DFT results

r2SCAN+rVV10+SOC run on intermetallic Ta3Al [Cmcm], (010) face, 9.5 Å film (remark: doubtful: it includes the strain energy of another functional's geometry) finished: surface energy = 3.0 J/m2
r2SCAN with spin–orbit coupling run on BaSbSe2F [P-1] (remark: The undoped crystal's own electrons and holes change the coefficient by 10 μV/K or more up to 10¹⁸ per cm³ at 900 K, and the second set's often at heavier doping and lower temperature too. Those values hang on the gap, and on giving electrons and holes the same relaxation time. r2SCAN usually makes a gap too narrow. HSE06 gives these bands a gap of 1.77 eV) finished: undoped conductivity over relaxation time (best conducting, 900 K) = 0.0076 ×10¹⁸ per Ω m s, undoped conductivity over relaxation time (second, 900 K) = 0.0030 ×10¹⁸ per Ω m s
r2SCAN run on vanadium chromium carbide V3CrC [C2/m] finished: net magnetic moment = 0.0 μB/atom
r2SCAN with HSE06's shift run on Te67Ge23In10 glass (remark: a learned potential made the glass; this method failed a lab check: Tauc gap, between like materials) finished: computed Tauc gap = 0.546 eV
r2SCAN run on Ti2GeC MAX phase finished: reflectance (450 nm) = 47 %, reflectance (550 nm) = 49 %, reflectance (633 nm) = 48 %, reflectance (650 nm) = 49 %
r2SCAN run on intermetallic Y3ScIr4 [P4/mmm] finished: states at the Fermi level per eV per atom of its element (Y 4d) = 0.13, states at the Fermi level per eV per atom of its element (Sc 3d) = 0.13, states at the Fermi level per eV per atom of its element (Ir 5d) = 0.31
PBEsol run on potassium silver antimonide KAg2Sb [Fm-3m] finished: lowest optical phonon at the zone centre (negative if imaginary) = 49.34 cm⁻¹
r2SCAN+U run on lanthanum nickel manganite [P2_1/c], at 300 K finished: frequency below which heat is carried in 100 nm grains (50%) = 73 cm-1, frequency below which heat is carried in 100 nm grains (90%) = 271 cm-1
r2SCAN+rVV10 run on VBSe3 [R-3] finished: layer thickness between outermost nuclei = 3.05 Å, layer strain when freed = -0.7 %, layer spacing in the crystal = 5.97 Å, shortest contact between layers = 3.56 Å
r2SCAN run on ilmenite-type magnesium metastannate finished: static dielectric constant = 10; vs lab value: MgSnO3 (phase not stated): static permittivity = 33 (ceramic, 293 K, at 1 MHz)
r2SCAN+rVV10 run on Mg2Sn2AsP3 [C2], (30-1) surface finished: surface energy = 0.9 J/m2
r2SCAN run on intermetallic Y5Pd2In4 [Pbam], (010) face, terminated by half a plane of Y, with In and Y beneath finished: work function = 3.5 eV
r2SCAN+U run on Ni3Sb(PO4)4 [Pm] finished: field gradient Vzz (Sb) = 10.1 ×10²¹ V/m², field gradient's asymmetry (Sb) = 0.66, quadrupole coupling size (Sb) = 132 MHz, highest NQR line (Sb) = 37.1 MHz
r2SCAN run on intermetallic Ni6Cu2Al [P4_2/mnm] finished: net magnetic moment = 0.2 μB/atom
r2SCAN run on lithium bismuth antimonide Li6BiSb [R-3m] finished: r2SCAN gap without the coupling = 0.88 eV
r2SCAN run on LaIrPdSb2 [P4/nmm] finished: unscreened plasma energy of free electrons = 4.34 eV, least unscreened plasma energy over polarisations = 2.92 eV, lowest plasmon = 14.95 eV, sunlight absorbed by an opaque piece = 49 %, daylight through a 10 nm film = 37 %, width of hyperbolic range = 0.00 eV